Computed values

DFT-r2SCAN run on Co3SnB (No. 221) finished: states at Fermi level with spin-orbit coupling = 0.40 per eV per atom
DFT-r2SCAN run on Ho2Rh3Ge (No. 166) finished: density = 11.34 g/cm³, energy above competing phases = -18 meV/atom, states at Fermi level = 0.52 per eV per atom
DFT-r2SCAN run on BaLaAlO4 (No. 19) finished: percent change of axes for 1 percent of volume (a) = 0.34, percent change of axes for 1 percent of volume (b) = 0.36, percent change of axes for 1 percent of volume (c) = 0.30
r2SCAN shifted to the HSE06 gap run on K2CuH2F8 (No. 14) finished: refractive index at long wavelengths = 1.59, electronic permittivity = 2.53, refractive index at 589 nm = 1.66, birefringence at long wavelengths = 0.060, birefringence at 589 nm = 0.060, onset of direct absorption at 1 per μm = 2.64 eV
r2SCAN+U run on NaUO3 (No. 161) finished: electron density of states mass = 7.3 m_e, effective density of conduction states at 300 K = 5e+20 per cm³, distance to the next conduction band of its spin = 0.00 eV, distance to the next valence band of its spin = 1.09 eV
DFT-r2SCAN run on Ca2MgPd3Al4 (P-4m2) finished: absorption of a small sphere in water (400 to 700 nm) = 39 μm²/μm³, absorption of a small sphere in water (700 to 1350 nm) = 2.6 μm²/μm³
DFT-r2SCAN run on La3Pd4In2 (C2/m) finished: bulk modulus = 78 GPa
DFT-r2SCAN run on PdAu5In2 (Pbam) finished: shear modulus = 17.6 GPa, Young's modulus = 50.6 GPa, Poisson ratio = 0.44, density = 15.3 g/cm³, hydrostatic bulk modulus = 135 GPa, universal anisotropy index = 0.96
PET-MAD-S 1.6 (machine-learned potential) run on Sc3HfZr2Ni6 (C2/m), +1% biaxial strain in the (001) plane finished: lowest optical phonon at the zone centre (negative if imaginary) = -34.41 cm⁻¹
DFT-r2SCAN run on K2SiB6As (No. 166) finished: volume = 15.0 Å³ per atom
DFT-r2SCAN run on K2NiP2 (No. 63) finished: vibrational free energy (50 K) = 33 meV/atom, vibrational free energy (100 K) = 28 meV/atom, vibrational free energy (200 K) = 8 meV/atom, vibrational free energy (298 K) = -23 meV/atom, vibrational free energy (600 K) = -160 meV/atom, vibrational free energy (1000 K) = -400 meV/atom
r2SCAN shifted to the HSE06 gap run on Er2HfS5 (Pnma) finished: refractive index at long wavelengths = 2.77, electronic permittivity = 7.67, refractive index at 589 nm = 2.99, birefringence at long wavelengths = 0.048, birefringence at 589 nm = 0.062, onset of direct absorption at 1 per μm = 2.56 eV